Ruddlesden-Popper Sr2ZrO4 (I4/mmm) was studied in DFT-r2SCAN, where its Pugh's ratio B/G equals 1.77, its longitudinal speed of sound equals 6.67 km/s, its speed of sound (transverse waves) equals 3.79 km/s, its Debye velocity equals 4.21 km/s, its Debye temperature equals 503 K and its minimum phonon thermal conductivity equals 1.3 W/mK.
Within DFT-r2SCAN, BaCoIrAs2 (I-4m2, tetragonal) (remark: metallic, and in good metals electrons carry most of the heat) is found to have a Pugh's ratio B/G of 2.18, a longitudinal speed of sound of 3.77 km/s, a speed of sound (transverse waves) of 2.01 km/s, a Debye velocity of 2.25 km/s, a Debye temperature of 242 K and a minimum phonon thermal conductivity of 0.57 W/mK.
Sc2Co (I4/mmm, tetragonal) was studied in DFT-r2SCAN (remark: metallic, and in good metals electrons carry most of the heat), where its Pugh's ratio B/G equals 1.56, its longitudinal speed of sound equals 5.72 km/s, its speed of sound (transverse waves) equals 3.36 km/s, its Debye velocity equals 3.72 km/s, its Debye temperature equals 415 K and its minimum phonon thermal conductivity equals 0.97 W/mK.
Ca2Ir2Al (C2/c, monoclinic) was studied in DFT-r2SCAN (remark: metallic, and in good metals electrons carry most of the heat), where its Pugh's ratio B/G equals 2.44, its longitudinal speed of sound equals 4.28 km/s, its speed of sound (transverse waves) equals 2.20 km/s, its Debye velocity equals 2.47 km/s, its Debye temperature equals 267 K and its minimum phonon thermal conductivity equals 0.64 W/mK.
CuAsSe (Pbcn, orthorhombic) was studied in DFT-r2SCAN, where its Pugh's ratio B/G equals 2.37, its longitudinal speed of sound equals 4.34 km/s, its speed of sound (transverse waves) equals 2.26 km/s, its Debye velocity equals 2.52 km/s, its Debye temperature equals 271 K and its minimum phonon thermal conductivity equals 0.64 W/mK.
Within DFT-r2SCAN, LaCo3 (R-3m) (remark: metallic, and in good metals electrons carry most of the heat) is found to have a Pugh's ratio B/G of 2.70, a longitudinal speed of sound of 4.32 km/s, a speed of sound (transverse waves) of 2.15 km/s, a Debye velocity of 2.42 km/s, a Debye temperature of 274 K and a minimum phonon thermal conductivity of 0.70 W/mK.
La9Y2Sc (P4/mmm, tetragonal) was studied in DFT-r2SCAN (remark: metallic, and in good metals electrons carry most of the heat), where its Pugh's ratio B/G equals 1.28, its longitudinal speed of sound equals 3.07 km/s, its speed of sound (transverse waves) equals 1.90 km/s, its Debye velocity equals 2.09 km/s, its Debye temperature equals 187 K and its minimum phonon thermal conductivity equals 0.35 W/mK.
Within r²SCAN+rVV10, Ba5VN5 (C2/m, monoclinic) is found to have a Pugh's ratio B/G of 2.27, a longitudinal speed of sound of 3.23 km/s, a speed of sound (transverse waves) of 1.70 km/s, a Debye velocity of 1.90 km/s, a Debye temperature of 194 K and a minimum phonon thermal conductivity of 0.43 W/mK.